Calculated properties

When CuScSnSeS2 (space group Cmcm, No. 63) is calculated with DFT-HSE06, the electronic part of the relative permittivity (εel) is 10.3, the refractive index is 3.21, the linear birefringence is 0.245, the sub-bandgap reflectance is 0.276 and the electronic polarizability is 22.3 Å³ per formula unit.

When orthorhombic MgTi2O5(001) with a monoclinic Nb2O5(100) overlayer is calculated with r²SCAN+rVV10 with HSE06 band edges, the hole barrier from Nb2O5 into MgTi2O5 is -0.24 eV and the electron barrier from MgTi2O5 into Nb2O5 is -0.58 eV.

We ran r²SCAN+rVV10 on P42/mnm RuO2(101) on P212121 BaSiO3(001) (remark: this method failed a lab check: work of separation) and found that its interfacial work of separation is 1.06 J m⁻².

We ran DFT-r2SCAN on superhydrous phase B (Mg10Si3O14(OH)4) (space group Pnnm, No. 58) and found that its formation energy relative to the convex hull is 19 meV/atom, its E_coh is 5.32 eV per atom and its density ρ is 3.31 g/cc. As measured, Mg10Si3O14(OH)4 (Pnnm) has a density of 3.327 g/cm³ (superhydrous phase B).

We ran r²SCAN+rVV10 on Cs4Ga2Se5 (space group P-1) (at 300 K) and found that its median phonon group velocity (heat-carrying modes, κ_max direction) is 1.0 km s⁻¹ and its median τph (heat carriers, highest-κ direction) is 6.7 ps.

We ran DFT-r2SCAN on Na2Cr2AsS6 (space group C2/m, No. 12) and found that its mean energy of the filled sulfur 3p states measured from the valence band edge is -2.95 eV.

We ran DFT-r2SCAN on the Sn 3d core level of BaCaSn (space group Pnma, No. 62) (reference: white tin, in space group 141) and found that its core-level binding energy referenced to the VBM is 483.66 eV, its core-electron binding energy shift (ΔCEBE) is -1.24 eV, its ΔBE (initial-state contribution) is -1.59 eV and its core-hole screening contribution to the binding energy shift is 0.35 eV.

When CuAgC4N6 (space group Amm2) (+2% biaxial strain in the (001) plane, other dimensions held) is calculated with OFR2, the calculated minimum vertical band gap is 2.537 eV.

When CsKTiSeS2 (space group C2/m, No. 12) is calculated with r²SCAN+rVV10, the electron DOS effective mass is 6.8 m₀, the conduction-band effective DOS at 300 K is 4.5e+20 cm⁻³, the energy separation between the two lowest conduction bands is 0.77 eV, the hole eff. mass is 2.7 m₀, the hole DOS mass mdh is 5.6 m₀ and the effective valence band density of states (300 K) is 3.3e+20 cm⁻³.

We ran r²SCAN+rVV10 on a-Hf0.6Al0.19Zr0.16Ti0.05Ox (remark: a learned potential made the glass) and found that its harmonic cV at 100 K is 0.131 J/g·K, its harmonic cV at 150 K is 0.201 J/g·K, its harmonic cV at 200 K is 0.258 J/g·K, its harmonic cV at 250 K is 0.302 J/g·K, its harmonic cV at 300 K is 0.334 J/g·K and its harmonic cV at 400 K is 0.376 J/g·K.

We ran r²SCAN+rVV10 on AgPSe (space group Pnma, No. 62) and found that its density ρ is 5.39 g/cc, its E_compound − E_competing phases is 62 meV/atom, its E_coh is 3.20 eV per atom and its electronic DOS g(EF) is 0.14 per eV per atom.

When Sc2HfNbO (space group P4/mmm, No. 123) is calculated with DFT-r2SCAN, the N(E) within ~0.2 eV of EF is 0.750 states/eV per atom.

We ran DFT-PBEsol on substitutional N on the O site in HfGeO4 (hafnium germanate) (space group C2/c, No. 15) (1 out of 16) (remark: doubtful: it relaxed to a cell whose proportions differ from the given one's by over 8%) and found that its substitution energy E_sub is 4.82 eV.

We ran DFT-r2SCAN on Ag2InSn2 (space group P-1, No. 2) and found that its Ag-4d N(EF) per eV per Ag atom is 0.041, its In-5s N(EF) per eV per In atom is 0.10, its In-5p N(EF) per eV per In atom is 0.30, its Sn-5s N(EF) per eV per Sn atom is 0.076 and its Sn-5p N(EF) per eV per Sn atom is 0.35.

When CoPdGa2 (space group P4/mmm) is calculated with DFT-r2SCAN, the 4p-projected electron count per Ga site in the occupied bands is 2.3 and the centroid of the occupied Ga 4p PDOS (EF = 0) is -4.56 eV.

We ran MACE-MPA-0 (machine-learned potential) on PbIn2O4 (space group Fd-3m) (on the lattice of CaIn2O4) and found that its GH is 16.12 GPa, its isotropic Young's modulus in the Voigt–Reuss–Hill (VRH) scheme is 46.40 GPa, its second-order elastic constant C11 is 146.2 GPa, its second-order elastic constant C12 is 116.8 GPa, its second-order elastic constant C44 is 17.15 GPa and its Poisson's ratio (Voigt–Reuss–Hill average) is 0.439.

When Al2WO6 (space group P-31m, No. 162) (-3.6% biaxial strain in (0001), no Poisson relaxation) is calculated with r²SCAN+D3(BJ)-ATM (remark: without LO-TO splitting), the maximum zone-center phonon frequency (no LO-TO splitting) is 968 cm⁻¹.

When Li6MgGa2 (space group P-3m1, No. 164) is calculated with r²SCAN+rVV10, the formation energy from the elements is -0.19 eV per atom.

When the (11-20) Pt2PdNi4 surface (space group R3m, No. 160) (slab thickness = 6.6 Å) is calculated with DFT-r2SCAN, the total magnetic moment per atom is 0.70 Bohr magnetons per atom.

We ran DFT-r2SCAN on the (100) BaPt2S3 surface (space group P4_12_12, No. 92) (Pt termination above S) and found that its surface energy γ is 0.90 J m⁻².

When Sr2InSn6 (space group Immm) is calculated with DFT-r2SCAN, the product of resistivity and electron mean free path along the least favourable axis is 28.2 ×10⁻¹⁶ Ω m².

When Ra2TeF2 (space group I4/mmm, No. 139) is calculated with r²SCAN+rVV10 shifted to the HSE06 gap, the n(0) is 2.06, the electronic part of the relative permittivity (εel) is 4.25, the refractive index at a wavelength of 589 nm is 2.15, the long-wavelength birefringence is 0.066, the double refraction for 589 nm light is 0.093 and the Abbe number Vd is 15.

We ran MS-PBEl on Cu2AgAu (space group P2/m) and found that its formation energy from the elements is 0.04 eV per atom.

When MgAl2GeP4 (space group I-4, No. 82) is calculated with the study of doping limits (r²SCAN, against HSE06's band edges), the p-type pinning energy relative to the VBM is 1.12 eV, the E_CBM − E_pin for n-type doping is 0.50 eV and the lower of the n-type and p-type doping limits is 0.50 eV.